We ran r2SCAN+rVV10 on Ag2HgGeSe2S2 (space group #5) (remark: has imaginary modes) and found that its lowest phonon frequency ω_min (imaginary shown as negative) is -8 cm-1, its high-frequency edge of the phonon DOS is 394 cm-1 and its maximum ωLO(Γ) is 394 cm-1. We ran r2SCAN meta-GGA on Ti6BP2 (space group #189) and found that its electric field gradient (EFG) Vzz at boron nuclei is -0.76 ×10²¹ V/m², its (Vxx − Vyy)/Vzz at the B site is 0.00, its magnitude of e²qQ/h at the B site is 0.742 MHz, its highest nuclear quadrupole resonance frequency of boron is 0.371 MHz, its electric field gradient (EFG) Vzz at phosphorus nuclei is 0.51 ×10²¹ V/m² and its (Vxx − Vyy)/Vzz at the P site is 0.00. When TiPt5 intermetallic (space group #65) is calculated with r2SCAN meta-GGA, the volume per atom is 15.2 Å3/atom. We ran r2SCAN meta-GGA on barium silver zirconium sulfide (BaAg2ZrS4) (space group #23) and found that its powder SHG coefficient is 19.3 pm/V, its max. d_SHG (all polarizations parallel) is 26.3 pm/V and its Miller's ratio is 0.115 pm/V.